Compound & Symmetry & Theory & Heat capacity at constant volume (50 K) [J/(mol K)] & Heat capacity at constant volume (100 K) [J/(mol K)] & Heat capacity at constant volume (200 K) [J/(mol K)] & Heat capacity at constant volume (298 K) [J/(mol K)] & Heat capacity at constant volume (600 K) [J/(mol K)] & Heat capacity at constant volume (1000 K) [J/(mol K)] & measured \\
\hline
In2AlVO6 & R3 & r²SCAN+U & 21 & 64 & 144 & 187 & 231 & 242 & - \\
PtSc6O12 & R-3 & DFT-r2SCAN & 40 & 127 & 281 & 361 & 441 & 462 & - \\
mu-Ta7Co6 & - & DFT-r2SCAN & 90 & 207 & 285 & 306 & 320 & 322 & - \\
trigonal SrMg5P4 & P-3m1, #164 & DFT-r2SCAN & 41 & 118 & 198 & 224 & 243 & 247 & - \\
orthorhombic Ti3NbC4 & Cmmm, #65 & DFT-r2SCAN & 7.2 & 37.6 & 100.0 & 139.2 & 180.8 & 192.0 & - \\
trigonal CuScS2 & P3m1, #156 & DFT-r2SCAN & 21.2 & 51.6 & 81.2 & 90.4 & 97.2 & 98.8 & - \\
hexagonal YMg2Cu9 & P6_3/mmc, #194 & DFT-r2SCAN & 79 & 190 & 264 & 282 & 295 & 298 & - \\
Eu2(CN2)Cl2 & C2/m & DFT-r2SCAN & 46.9 & 93.1 & 128.1 & 142.1 & 158.2 & 166.6 & - \\
CaV2O6 & C2/c & DFT-r2SCAN & 32.4 & 76.5 & 133.2 & 163.8 & 202.5 & 216.0 & CaV2O6 (C2/m): heat capacity 166.8 J/(mol K) (single crystal, 298 K) \\
CuZn2MnS4 & I-42m & DFT-r2SCAN & 50.4 & 105.6 & 162.4 & 180.8 & 194.4 & 197.6 & - \\
tetragonal RuZn3 & I4/mmm, #139 & DFT-r2SCAN & 26.0 & 64.8 & 88.8 & 94.4 & 98.4 & 99.2 & - \\
CuZn2GaS4 & I-42m & DFT-r2SCAN & 48.0 & 101.6 & 159.2 & 179.2 & 194.4 & 197.6 & - \\
orthorhombic Cu2(OH)3Cl & Pnma, #62 & DFT-r2SCAN & 27.0 & 63.9 & 111.6 & 140.4 & 178.2 & 195.3 & - \\
BGO (Bi4Ge3O12) & - & DFT-r2SCAN & 93 & 192 & 308 & 369 & 439 & 460 & heat capacity 374 J/(mol K) (eulytine, single crystal, 300 K) \\
Ba5Os3O15Cl & P63cm & DFT-r2SCAN & 151 & 274 & 401 & 473 & 557 & 581 & - \\
tetragonal CuInGeSe4 & I-4, #82 & r²SCAN+rVV10 & 65.1 & 119.0 & 156.1 & 165.9 & 172.2 & 173.6 & - \\